| crystal | space group | case | theory | result | measured |
|---|---|---|---|---|---|
| KFe2OF5 | P4/mmm | transition: Néel | r2SCAN linear response | Weiss temperature from linear-response exchange parameters -1075 K; magnon band width W_mag (linear-response method) 115 meV; magnon velocity from linear response 32.2 km/s | - |
| CuFeCr4S8 | F-43m | transition: Curie | r2SCAN linear response | Weiss temperature from linear-response exchange parameters -359 K; magnon band width W_mag (linear-response method) 91 meV; spin-wave stiffness D from linear response 415 meV Å² | - |
| NiMnS2 | P-3m1 | transition: Curie | r2SCAN linear response | Weiss temperature from linear-response exchange parameters -487 K; magnon band width W_mag (linear-response method) 291 meV; spin-wave stiffness D from linear response 678 meV Å² | - |
| VMoO3 | R-3 | - | r2SCAN linear response | Weiss temperature from linear-response exchange parameters -1118 K | - |
| brownmillerite Sr2Co2O5 | Pnma | - | r2SCAN linear response | Weiss temperature from linear-response exchange parameters -415 K | - |
| Fe4O3(PO4)2 | P-1 | transition: Néel | r2SCAN linear response | Weiss temperature from linear-response exchange parameters -851 K | - |
| KMnCl3 | Pm-3m | transition: Néel | r2SCAN linear response | Weiss temperature from linear-response exchange parameters -254 K; magnon band width W_mag (linear-response method) 24 meV; magnon velocity from linear response 10.7 km/s | KMnCl3 (β): Curie-Weiss temperature = 1.5 K (fit above 24.3 K) |
| LuMnNi4 | F-43m | transition: Curie | PBE linear response | Weiss temperature from linear-response exchange parameters 349 K; magnon band width W_mag (linear-response method) 40 meV; spin-wave stiffness D from linear response 166 meV Å² | - |
| Ac2Cu2O5 | Pbam | - | r2SCAN linear response | Weiss temperature from linear-response exchange parameters -165 K; mean-field Néel temperature T_N from linear-response theory 424 K | - |
| VO | C2/m | transition: Néel | r2SCAN linear response | Weiss temperature from linear-response exchange parameters -1749 K; magnon band width W_mag (linear-response method) 370 meV; magnon velocity from linear response 106.8 km/s | - |
| Ba2TiReO6 | R-3m | transition: Néel | r2SCAN linear response | Weiss temperature from linear-response exchange parameters -1364 K; magnon band width W_mag (linear-response method) 196 meV; magnon velocity from linear response 77.4 km/s | - |
| Ca2TiReO6 | P21/c | transition: Néel | r2SCAN linear response | Weiss temperature from linear-response exchange parameters -557 K | - |
| L21 Co2FeSi | - | transition: Curie | PBE linear response | Weiss temperature from linear-response exchange parameters 1120 K; magnon band width W_mag (linear-response method) 766 meV; spin-wave stiffness D from linear response 279 meV Å² | Curie-Weiss temperature = 1150 K (Heusler), spin-wave stiffness = 715 meV Å² |
| Fe2SeS | P4mm | transition: Néel | r2SCAN linear response | Weiss temperature from linear-response exchange parameters -1262 K; magnon band width W_mag (linear-response method) 266 meV; magnon velocity from linear response 98.9 km/s | - |